r2SCAN and r2SCAN+rVV10 run on Bi2OSe2 (Cmc2_1) finished: static permittivity = 65.0
DFT (r2SCAN) run on Zr2Nb2Cu (I4/mmm) finished: resistivity times mean free path, ρλ (along c) = 16.33 10⁻¹⁶ Ω m²
DFT (r2SCAN) run on SnGe4 (R3m), -0.8% uniaxial strain along [0001] finished: volume = 25.1 Å³/atom
DFT (r2SCAN) run on ScNi3Al2 (P6/mmm) (remark: metallic, and in good metals electrons carry most of the heat) finished: bulk over shear modulus = 1.57, longitudinal sound speed = 6.97 km/s, transverse sound speed = 4.09 km/s, mean sound speed = 4.53 km/s, Debye temperature = 563 K, minimum lattice thermal conductivity = 1.5 W/(m K)
r2SCAN+rVV10 run on Sr2ScGeSe5 (Cmc2_1) finished: states at the Fermi level per eV per atom of its element (Sr 4d) = 0.011, states at the Fermi level per eV per atom of its element (Sc 3d) = 0.082, states at the Fermi level per eV per atom of its element (Ge 4s) = 0.13, states at the Fermi level per eV per atom of its element (Ge 4p) = 0.035, states at the Fermi level per eV per atom of its element (Se 4p) = 0.040
r2SCAN+rVV10 with HSE06 band edges run on BaIn2Se4 (Fddd), Fe atom occupying an In lattice site (Fe_In), Wyckoff site 32h, x = 0.09, y = 0.3, z = 0.25 (remark: further charges may be stable) finished: emission width at 300 K (hole capture at charge -1) = 0.27 eV
hybrid DFT (HSE06) run on Ga2Al4N3As3 (Cm), +1.6% uniaxial strain along [100] (remark: doubtful: this method may have relaxed the cell to another structure than the given one) finished: volume = 16.5 Å³/atom
r2SCAN+rVV10 run on TaC(100) [Fm-3m]/PtCoO2(11-20) [R-3m] interface finished: work of separation = 2.32 J/m², shortest distance across = 2.13 Å, contact potential = -1.21 eV
DFT (r2SCAN) run on MgCd4S5 (R3m) finished: powder d = 9.29 pm/V, largest d with pump and harmonic polarised alike = 12.9 pm/V, Miller ratio = 0.137 pm/V
DFT (r2SCAN) run on ScHfZn4 (F-43m) finished: states at the Fermi level = 0.50 per eV per atom
r2SCAN + SOC run on ordered ZrSe0.5S1.5 (Pmn2_1), holes (remark: The undoped crystal's own electrons and holes change the coefficient by 10 μV/K or more up to 10¹⁸ per cm³ at 900 K, and the second set's often at heavier doping and lower temperature too. Those values hang on the gap, and on giving electrons and holes the same relaxation time. r2SCAN usually makes a gap too narrow. HSE06 gives these bands a gap of 1.45 eV) finished: highest power factor over relaxation time (300 K) = 11 ×10¹⁰ W/(m K² s), highest power factor over relaxation time (600 K) = 29 ×10¹⁰ W/(m K² s), highest power factor over relaxation time (900 K) = 46 ×10¹⁰ W/(m K² s)
DFT (r2SCAN) run on GdCuOS (P4/nmm) finished: hole mass (in the ab plane) = 0.90 m_e, hole mass (along c) = 4.0 m_e